First-principles data

1. CaLaBiFeO₆ (Pc, no. 7): r2SCAN+U elastic stiffness C11 226 GPa, elastic stiffness C12 121 GPa, elastic stiffness C13 104 GPa, elastic stiffness C22 233 GPa, elastic stiffness C23 103 GPa, elastic stiffness C33 221 GPa